Computed values

When Bi4As3S (Pm, No. 6) is calculated with r²SCAN+rVV10, the bandgap calculated with spin–orbit coupling (SOC) is 0.00 eV.
When RuIr5Ga4 (P4/mmm, No. 123) is calculated with DFT (r2SCAN), the bandgap calculated with spin–orbit coupling (SOC) is 0.00 eV.
When LaBi4Fe5O15 (P1, No. 1) is calculated with hybrid DFT (HSE06), the bandgap calculated with spin–orbit coupling (SOC) is 3.21 eV.
Experimentally, Te (phase not stated) has a band gap of 0.34 eV (4.2 K). We ran r²SCAN+rVV10 on Te (Pnnm, No. 58) and found that its bandgap calculated with spin–orbit coupling (SOC) is 0.00 eV.
We ran hybrid DFT (HSE06) on YSnOS2 (P4/nmm, No. 129) and found that its bandgap calculated with spin–orbit coupling (SOC) is 0.00 eV.
When NiSbAs (P2/m, No. 10) is calculated with DFT (r2SCAN), the bandgap calculated with spin–orbit coupling (SOC) is 0.00 eV.
We ran hybrid DFT (HSE06) on a randomly mixed alloy of Al0.889Ga0.111Sb (F-43m, No. 216) and found that its bandgap calculated with spin–orbit coupling (SOC) is 1.51 eV, its computed direct band gap is 2.09 eV and its computed bowing constant of the band gap is 0.03 eV.
We ran DFT (r2SCAN) on TiTaSn (I4/mmm, No. 139) and found that its bandgap calculated with spin–orbit coupling (SOC) is 0.00 eV.
We ran DFT (r2SCAN) on TiTaN (P3m1) and found that its bandgap calculated with spin–orbit coupling (SOC) is 0.00 eV.
When a randomly mixed alloy of Bi0.875Y0.125VO4 (I41/amd, No. 141) is calculated with hybrid DFT (HSE06), the bandgap calculated with spin–orbit coupling (SOC) is 3.69 eV, the computed bowing constant of the band gap is 0.83 eV and the E_g bowing b including spin-orbit effects is 1.00 eV.
We ran hybrid DFT (HSE06) on Y4Te7 (P-42m, No. 111) and found that its bandgap calculated with spin–orbit coupling (SOC) is 0.00 eV.
We ran DFT (r2SCAN) on Ca3AtO6 (R-3, No. 148) and found that its bandgap calculated with spin–orbit coupling (SOC) is 0.00 eV.
When K3NaTl4Br8 (R-3m, No. 166) is calculated with hybrid DFT (HSE06), the bandgap calculated with spin–orbit coupling (SOC) is 3.74 eV.
When Mg16TiSn15As16P16 (C2, No. 5) is calculated with HSEsol, the bandgap calculated with spin–orbit coupling (SOC) is 1.70 eV, the density is 3.97 g/cm³ and the energy above the lowest-energy combination of other phases is 40 meV/atom.
We ran hybrid DFT (HSE06) on CaSn2Sb2 (Cmcm) and found that its bandgap calculated with spin–orbit coupling (SOC) is 0.00 eV.
We ran hybrid DFT (HSE06) on a randomly mixed alloy of CuB0.125In0.875S2 (I-42d, No. 122) and found that its bandgap calculated with spin–orbit coupling (SOC) is 1.37 eV.
We ran DFT (r2SCAN) on Hf6C4As (Cmcm, No. 63) and found that its bandgap calculated with spin–orbit coupling (SOC) is 0.00 eV.
We ran hybrid DFT (HSE06) on a random alloy of Te0.627S0.373 (P3121) and found that its bandgap calculated with spin–orbit coupling (SOC) is 1.21 eV.
We ran DFT (r2SCAN) on Ba2Au2Sn (Immm, No. 71) and found that its bandgap calculated with spin–orbit coupling (SOC) is 0.00 eV.
When FrYbCoSe3 (Cmcm, No. 63) is calculated with r²SCAN+rVV10, the bandgap calculated with spin–orbit coupling (SOC) is 0.00 eV.
When Sc12Cu5Sn (Immm) is calculated with DFT (r2SCAN), the bandgap calculated with spin–orbit coupling (SOC) is 0.00 eV.
We ran DFT (r2SCAN) on TiWFe4 (F-43m, No. 216) and found that its bandgap calculated with spin–orbit coupling (SOC) is 0.00 eV.
When Ti3Mn2Ir (P4/mmm, No. 123) is calculated with DFT (r2SCAN), the bandgap calculated with spin–orbit coupling (SOC) is 0.00 eV.
When PtAsP (P21/c, No. 14) is calculated with hybrid DFT (HSE06), the bandgap calculated with spin–orbit coupling (SOC) is 0.00 eV.
When La3IrAu (Pnma, No. 62) is calculated with DFT (r2SCAN), the bandgap calculated with spin–orbit coupling (SOC) is 0.00 eV.
When Tl2ZnNp3O12 (C2/m, No. 12) is calculated with DFT (r2SCAN), the bandgap calculated with spin–orbit coupling (SOC) is 0.00 eV.
When Pd2Au3Bi4 (C2/m) is calculated with DFT (r2SCAN), the bandgap calculated with spin–orbit coupling (SOC) is 0.00 eV.
Experimentally, Mo3Te4 (R-3) has a band gap of 0 eV (hR15, a metal, no gap). When Mo3Te4 (R-3, No. 148) is calculated with hybrid DFT (HSE06), the bandgap calculated with spin–orbit coupling (SOC) is 0.00 eV.
We ran DFT (r2SCAN) on CaHfPt2As2 (P63/mmc, No. 194) and found that its bandgap calculated with spin–orbit coupling (SOC) is 0.00 eV.
When Ru2InP (Pmmn, No. 59) is calculated with hybrid DFT (HSE06), the bandgap calculated with spin–orbit coupling (SOC) is 0.00 eV.
We ran DFT (r2SCAN) on Sr2AgZn4Sn3 (P-4m2) and found that its bandgap calculated with spin–orbit coupling (SOC) is 0.00 eV.
We ran DFT (r2SCAN) on Rb2PaOs3O12 (C2, No. 5) and found that its bandgap calculated with spin–orbit coupling (SOC) is 0.00 eV.